At the r2SCAN meta-GGA level, the Y-Ni-Zn compound YNi₃Zn₉ (C2/m) shows a 11 component of the elastic stiffness tensor in Voigt notation of 199 GPa, a 12 component of the elastic stiffness tensor in Voigt notation of 72.0 GPa, a 13 component of the elastic stiffness tensor in Voigt notation of 76.2 GPa, a 22 component of the elastic stiffness tensor in Voigt notation of 167 GPa, a 23 component of the elastic stiffness tensor in Voigt notation of 110 GPa and a 33 component of the elastic stiffness tensor in Voigt notation of 167 GPa.

At the r2SCAN+rVV10 level, TlSrTaS4 (P21/m) (remark: elastically unstable) shows a 46 component of the elastic stiffness tensor in Voigt notation of -2.9 GPa.

According to r2SCAN meta-GGA, Sr₂Ru₂GeN (Immm) has a 11 component of the elastic stiffness tensor in Voigt notation of 164 GPa, a 12 component of the elastic stiffness tensor in Voigt notation of 115 GPa, a 13 component of the elastic stiffness tensor in Voigt notation of 34.1 GPa, a 22 component of the elastic stiffness tensor in Voigt notation of 295 GPa, a 23 component of the elastic stiffness tensor in Voigt notation of 29.8 GPa and a 33 component of the elastic stiffness tensor in Voigt notation of 117 GPa.

According to r2SCAN meta-GGA, Nb₂Pd₃S₈ (niobium palladium sulfide) (Pbam) has a 11 component of the elastic stiffness tensor in Voigt notation of 31.1 GPa, a 12 component of the elastic stiffness tensor in Voigt notation of 13.4 GPa, a 13 component of the elastic stiffness tensor in Voigt notation of 9.6 GPa, a 22 component of the elastic stiffness tensor in Voigt notation of 44.7 GPa, a 23 component of the elastic stiffness tensor in Voigt notation of 11.4 GPa and a 33 component of the elastic stiffness tensor in Voigt notation of 142 GPa.

At the r2SCAN meta-GGA level, the V-Cr-Co compound VCrCo₆ (P-6m2) shows a 11 component of the elastic stiffness tensor in Voigt notation of 363 GPa, a 12 component of the elastic stiffness tensor in Voigt notation of 135 GPa, a 13 component of the elastic stiffness tensor in Voigt notation of 69.6 GPa, a 33 component of the elastic stiffness tensor in Voigt notation of 359 GPa and a 44 component of the elastic stiffness tensor in Voigt notation of 108 GPa.

According to r2SCAN meta-GGA, ZnSnTeO₆ (P-31c) has a 11 component of the elastic stiffness tensor in Voigt notation of 293 GPa, a 12 component of the elastic stiffness tensor in Voigt notation of 152 GPa, a 13 component of the elastic stiffness tensor in Voigt notation of 73.9 GPa, a 33 component of the elastic stiffness tensor in Voigt notation of 165 GPa, a 44 component of the elastic stiffness tensor in Voigt notation of 42.1 GPa and a 15 component of the elastic stiffness tensor in Voigt notation of -16.9 GPa.

At the r2SCAN+U level, LiMoP₂O₇ (P2₁) shows a 44 component of the elastic stiffness tensor in Voigt notation of 59.9 GPa, a 55 component of the elastic stiffness tensor in Voigt notation of 36.7 GPa, a 66 component of the elastic stiffness tensor in Voigt notation of 67.4 GPa, a 15 component of the elastic stiffness tensor in Voigt notation of -24.8 GPa, a 25 component of the elastic stiffness tensor in Voigt notation of -27.0 GPa and a 35 component of the elastic stiffness tensor in Voigt notation of -21.7 GPa.

At the r2SCAN+rVV10 level, C₁₈H₂₈Cl₄N₄O₁₀S₂Zn (P-1) shows a 44 component of the elastic stiffness tensor in Voigt notation of 8.9 GPa, a 55 component of the elastic stiffness tensor in Voigt notation of 7.4 GPa, a 66 component of the elastic stiffness tensor in Voigt notation of 4.8 GPa, a 14 component of the elastic stiffness tensor in Voigt notation of -3.1 GPa, a 15 component of the elastic stiffness tensor in Voigt notation of -7.1 GPa and a 16 component of the elastic stiffness tensor in Voigt notation of 0.4 GPa.

According to r2SCAN+rVV10 and r2SCAN, SrAs (strontium arsenide) (P-6m2) has a 11 component of the elastic stiffness tensor in Voigt notation of 85.1 GPa, a 12 component of the elastic stiffness tensor in Voigt notation of 38.4 GPa, a 13 component of the elastic stiffness tensor in Voigt notation of 14.8 GPa, a 33 component of the elastic stiffness tensor in Voigt notation of 79.5 GPa and a 44 component of the elastic stiffness tensor in Voigt notation of 25.4 GPa.

At the r2SCAN meta-GGA level, Sr₃CrN₄ (strontium chromium nitride) (Pmn2₁) (remark: elastically unstable) shows a 44 component of the elastic stiffness tensor in Voigt notation of 37.5 GPa, a 55 component of the elastic stiffness tensor in Voigt notation of 38.6 GPa and a 66 component of the elastic stiffness tensor in Voigt notation of -37.2 GPa.

At the r2SCAN meta-GGA level, Cr₃MnB₄ (chromium manganese boride) (Pmm2) shows a 44 component of the elastic stiffness tensor in Voigt notation of 220 GPa, a 55 component of the elastic stiffness tensor in Voigt notation of 225 GPa and a 66 component of the elastic stiffness tensor in Voigt notation of 273 GPa.

At the r2SCAN meta-GGA level, the La-Ag-Ga compound La₄AgGa₃ (P4/mmm) shows a 11 component of the elastic stiffness tensor in Voigt notation of 91.2 GPa, a 12 component of the elastic stiffness tensor in Voigt notation of 24.3 GPa, a 13 component of the elastic stiffness tensor in Voigt notation of 46.2 GPa, a 33 component of the elastic stiffness tensor in Voigt notation of 77.4 GPa, a 44 component of the elastic stiffness tensor in Voigt notation of 28.9 GPa and a 66 component of the elastic stiffness tensor in Voigt notation of 15.1 GPa.